formula & theory & interface separation energy [J/m2] & shortest distance across the interface [Å] \\
\hline
Imma Zn2SnO4(001) [spinel (100)] on Cmcm CaPtO3(011) & r2SCAN+rVV10 & 2.17 & 1.87 \\